DFT results

DFT-PBEsol predicts that tetragonal indium niobate in I-4m2, No. 119 has a conventional cell volume of 166.1 Å³ and a number of formula units Z of 2.
PET-OMAD-S (machine-learned potential) gives tetragonal In2Cu3Sb in P4/mmm, No. 123 (remark: doubtful: it relaxed to a cell whose proportions differ from the given one's by over 8%) a unit cell volume (Z = 1) of 104.0 Å³.
AM05 predicts that ilmenite-type cobalt titanate has a unit cell volume (hexagonal axes, 30 atoms) of 297.6 Å³ and a volume per atom of 9.920 Å³.
DFT (LDA) gives TiMoN in I-4m2 a conventional cell volume (Z = 4) of 137.2 Å³ and a volume per atom of 11.44 Å³.
PET-OMat-S (machine-learned potential) gives cubic WCuBa2O6 in Fm-3m, No. 225 a unit-cell volume (40 atoms) of 554.8 Å³.
GAM predicts that tetragonal PdCaSi in P4/nmm, No. 129 has a unit cell volume (6 atoms) of 122.6 Å³ and a volume per atom of 20.43 Å³.
r2SCAN+rVV10 predicts that Li2Ge3SiTe5 in P3m1 has a conventional cell volume of 273.6 Å³, a number of atoms in the cell of 11 and a volume per atom of 24.87 Å³.
DFT (LDA) predicts that TeSe2 in P41212 has a cell volume V of 336.6 Å³, a number of formula units Z of 4 and a volume per atom of 28.05 Å³.
r2SCAN-L predicts that tetragonal ordered TaCuSiAs0.5P0.5 in P4mm, No. 99 has a unit-cell volume of 117.6 Å³, a number of atoms in the cell of 8 and a volume per atom of 14.70 Å³.
DFT-PBEsol gives Ba2Rh in P63mc a unit cell volume (Z = 2) of 237.6 Å³.
DFT-r2SCAN gives Ta4Si3 in I4/mmm a unit cell volume (14 atoms) of 223.0 Å³.
DFT-r2SCAN predicts that hexagonal NiAgCo4 in P-6m2, No. 187 has a conventional cell volume of 71.13 Å³, a number of formula units Z of 1 and a volume per atom of 11.86 Å³.
DFT-r2SCAN predicts that GdHg2Tl in Fm-3m has a cell volume (Z = 4) of 399.5 Å³.
PET-OMat-S (machine-learned potential) gives orthorhombic VReB2 in Amm2, No. 38 a unit cell volume of 76.51 Å³ and a number of formula units Z of 2.
PET-OMAD-S (machine-learned potential) predicts that orthorhombic W3Ta2Hf in Cmm2, No. 35 has a unit cell volume (Z = 2) of 204.7 Å³.
PET-MAD-S 1.6 (machine-learned potential) predicts that Li3Pt in Fm-3m has a unit cell volume (16 atoms) of 218.9 Å³.
PBE+U predicts that Li2Ti7V2O19 in C2/m has a unit-cell volume (Z = 2) of 713.4 Å³.
rev-vdW-DF2 gives rhombohedral Sn3S2SeTe3 in R3, No. 146 a unit cell volume (hexagonal axes) of 751.2 Å³, a number of atoms in the cell of 27 and a volume per atom of 27.82 Å³.
HISS predicts that tetragonal GaNbSc2C in P4/mmm, No. 123 has a conventional cell volume (5 atoms) of 82.94 Å³.
r2SCAN+U predicts that CoFe2F8 in C2/m has a unit cell volume (44 atoms) of 576.0 Å³.
r2SCAN+U gives tetragonal Fe2GdRaO5 in P4/mmm, No. 123 a cell volume V (Z = 1) of 119.5 Å³ and a volume per atom of 13.28 Å³.
DFT-PBEsol predicts that Hf3NiIr2Cu3Al3 in Imm2 has a cell volume of 353.2 Å³ and a number of atoms in the cell of 24.
DFT-PBEsol predicts that orthorhombic Co3Pd3FeMn in Amm2, No. 38 has a unit-cell volume of 201.2 Å³ and a number of atoms in the cell of 16.
DFT-r2SCAN predicts that Mn3CdGe2 in P6/mmm has a unit cell volume (Z = 1) of 104.7 Å³.
PBE+U predicts that triclinic TlV8O13 in P1, No. 1 has a unit cell volume of 258.9 Å³ and a number of atoms in the cell of 22.
DFT-HSE06 gives NaV2O4 in Pmmn a conventional cell volume (Z = 4) of 334.9 Å³.
DFT-PBEsol gives tetragonal Zr4CN3 in I4/mmm, No. 139 a cell volume (Z = 2) of 192.5 Å³.
DFT-r2SCAN gives LiAu5 in P-62m a cell volume V of 101.7 Å³ and a number of atoms in the cell of 6.
DFT-HSE06 gives Sr2Mg2SiGe in P4mm a unit cell volume (6 atoms) of 156.3 Å³ and a volume per atom of 26.05 Å³.
PET-OMat-S (machine-learned potential) predicts that monoclinic Pt2IrV3 in C2/m, No. 12 has a cell volume V of 169.6 Å³ and a number of atoms in the cell of 12.
PET-MAD-S 1.6 (machine-learned potential) gives tetragonal Cd2Cu2N in P4/mmm, No. 123 a unit cell volume of 75.64 Å³ and a number of formula units Z of 1.
DFT-PBEsol predicts that Sc2Ru3Co in R-3m has a volume of the conventional unit cell (hexagonal axes, Z = 3) of 272.2 Å³.